{"formula": "Au3 Ba1 Ge1", "sg": "P4/nmm", "case": "single vanadium impurity atom", "xc": "r²SCAN", "remark": "it replaces Au", "ΔH_sol at saturation [eV]": 1.02, "volume change ΔV [Å³ per solute atom]": 1.5, "solute magnetic moment [μB]": 2.5}
{"formula": "Ir4 P2 Sn1 Sr1", "sg": "P4/mmm", "xc": "r²SCAN", "reflection dip wavelength λ_dip [nm]": 580, "reflectance R(λ_dip) [%]": 43}
{"formula": "In1 Pd2 Sr1", "sg": "P6_3/mmc", "xc": "GGA-PBEsol", "lowest zone-center optical phonon frequency (negative if imaginary) [cm^-1]": 38.58}
{"formula": "In1 La1 Pd1 (10-10)", "sg": "P-62m", "case": "top layer La, then Pd", "xc": "r²SCAN", "mean tensile surface stress (τ_11 + τ_22)/2 [N/m]": 1.0}
{"formula": "Cu3 Se2", "sg": "R32", "case": "constrained to the Pd3Se2 lattice", "xc": "r²SCAN", "⟨d_NN⟩ [angstrom]": 2.533, "average of the 8 shortest interatomic distances from the Cu site [angstrom]": 2.676}
{"formula": "Co1 Ta1 Te5", "sg": "Cmcm", "xc": "r2SCAN+rVV10", "color coordinate L*": 71, "redness (a*)": 2, "CIELAB yellow-blue coordinate b*": 2, "CIE 1976 a,b chroma": 3}
{"formula": "As2 In7 N3 Sb2", "sg": "P1", "case": "at a pressure of 1.5 GPa", "xc": "PET-MAD-S 1.6 (machine-learned potential)", "average volume per atom [Å³/atom]": 23}
{"formula": "SrIr3Si7", "sg": "R-3c", "xc": "r²SCAN", "C11 [GPa]": 309, "C12 [GPa]": 107, "C13 [GPa]": 95.2, "C33 [GPa]": 322, "C44 [GPa]": 99.7, "C14 [GPa]": -7.8}